Simulation summary

orthorhombic IrSiY (Pnma) was studied in the RPA on formation and cohesion (on r2SCAN's orbitals), where its cohesive energy by the RPA equals 6.42 eV per atom and its formation energy by the RPA equals -1.094 eV per atom. monoclinic Al6As2P3Sb (Cm) was studied in HSEsol, where its calculated band gap equals 1.7 eV. Within r2SCAN+rVV10, As–Se glass (50 at.% As and 50 at.% Se) (remark: a learned potential made the glass; its conductivities tend to be high) is found to have a Cahill-Pohl minimum thermal conductivity at 300 K of 0.28 W/(m K), a Cahill-Pohl minimum thermal conductivity at high temperature of 0.28 W/(m K), a longitudinal speed of sound of 2.27 km/s and a transverse speed of sound of 1.21 km/s. Within r²SCAN, Ba2CaTaO6 (C2/m) is found to have an energy of formation of -3.1 eV/atom. tetragonal AgAuGa2Te4 (I-4) was studied in HSE06 + spin-orbit coupling, where its undoped Seebeck coefficient (300 K) equals -638 μV/K, its undoped Seebeck coefficient (600 K) equals -341 μV/K and its undoped Seebeck coefficient (900 K) equals -227 μV/K. The point defect V_Si^{0} (next to 2 C) in monoclinic C3Ge3Si4 (Cm) (30-atom cell, from the pure elements) was studied in GGA-PBEsol (remark: doubtful: two programs disagree under PBEsol), where its defect formation energy equals -0.3 eV. Within HSE, monoclinic C2H8MnN2O4Te2 (P2_1/c) (at 8 GPa) is found to have a calculated band gap of 2.5 eV. PbCr2SeO8 (Cmmm) was studied in r2SCAN+U, where its volume equals 11 Å³/atom. Within r²SCAN, tetragonal BHf2Ni2Rh4 (I4/mmm) is found to have a mean interband ε2 from 800 to 2500 nm of 22. Within r2SCAN+rVV10, orthorhombic Nb2PS10 (P2_12_12) (remark: without LO-TO splitting) is found to have a top optical phonon of 624 cm-1. monoclinic BrRe3Se4 (P2_1/c) was studied in r²SCAN, where its energy above hull equals 0.0 meV/atom, its cohesive energy equals 4.80 eV/atom, its density equals 7.53 g/cm³ and its formation energy with spin-orbit coupling equals -0.511 eV/atom. Within r2SCAN+rVV10, Mg2SnI6 (C2/m) is found to have an electrons per atom (filled shells, Sn 5s) of 2.0, a band centre from the valence band top (filled shells, Sn 5s) of -5.44 eV, an electrons per atom (filled shells, Sn 5p) of 1.7, an electrons per atom (filled shells, I 5p) of 5.5 and a band centre from the valence band top (filled shells, I 5p) of -2.38 eV. Within r2SCAN+U, MnFeO4 (P2/c) (remark: metallic, and in good metals electrons carry most of the heat) is found to have a bulk over shear modulus of 2.16, a longitudinal sound speed of 8.06 km/s, a transverse sound speed of 4.31 km/s, a mean sound speed of 4.82 km/s, a Debye temperature of 677 K and a minimum lattice thermal conductivity of 2.1 W/(m K). Within r²SCAN, orthorhombic CoPt2 (Pnma) (remark: metallic, and in good metals electrons carry most of the heat) is found to have a bulk over shear modulus of 2.45, a longitudinal sound speed of 4.60 km/s, a transverse sound speed of 2.37 km/s, a mean sound speed of 2.65 km/s, a Debye temperature of 327 K and a minimum lattice thermal conductivity of 0.89 W/(m K). Zr0.85Ta0.09La0.06O2.015 glass was studied in r2SCAN+rVV10 (remark: a learned potential made the glass; this method failed its lab check; its conductivities tend to be low), where its Allen-Feldman thermal conductivity (600 K) equals 1.11 W/(m K). triclinic C17H12Br2S5 (P-1) was studied in r2SCAN+rVV10, where its calculated band gap equals 2.1 eV. Within HSE06 + spin-orbit coupling, p-type conduction in orthorhombic LaO7YZr2 (Imma) is found to have a Seebeck coefficient at 600 K (doping 1e+18 per cm³) of 789 μV/K, a Seebeck coefficient at 600 K (doping 1e+19 per cm³) of 591 μV/K, a Seebeck coefficient at 600 K (doping 1e+20 per cm³) of 393 μV/K and a Seebeck coefficient at 600 K (doping 1e+21 per cm³) of 196 μV/K. Within r²SCAN, melilite-type Ge2OS6Sr2Zn is found to have a mean Bader basin volume (Sr) of 18.9 Å³, a mean Bader basin volume (Zn) of 12.8 Å³, a mean Bader basin volume (Ge) of 12.2 Å³, a mean Bader basin volume (O) of 15.8 Å³ and a mean Bader basin volume (S) of 30.8 Å³. Cs2GeCl2F2 (Pnma) was studied in r2SCAN+rVV10, where its calculated least direct gap equals 4.39 eV. monoclinic BrCl3V2 (C2/m) was studied in r2SCAN+U+rVV10, where its energy above hull equals 7 meV/atom and its density equals 3.49 g/cm³. Within r²SCAN, monoclinic Fe10Si (C2/m) is found to have an elastic constant (C46) of 38.9 GPa. Within r2SCAN+rVV10, CeHCl2 (P63/mmc) is found to have an electron density of states mass of 15 m_e, an effective density of conduction states at 300 K of 1.4e+21 per cm³, a distance to the next conduction band of its spin of 0.00 eV, a hole mass of 43 m_e, a hole density of states mass of 20 m_e and an effective density of valence states at 300 K of 2.3e+21 per cm³. Within r2SCAN+U, tetragonal BiCrO6Ti (P4_2nm) (at 600 K) is found to have a lattice thermal conductivity of 4.7 W/(m K), an isotopically pure lattice thermal conductivity of 4.7 W/(m K), a lattice thermal conductivity in 100 nm grains of 3.5 W/(m K), a lattice thermal diffusivity of 1.4 mm²/s, an isochoric heat capacity of 3.37 MJ/(m³ K) and a heat capacity weighted anharmonic linewidth percent of frequency of 3.8. monoclinic CFe2Hf2Si2 (C2/m) was studied in r²SCAN, where its largest spin moment within a sphere equals 0.54 μB.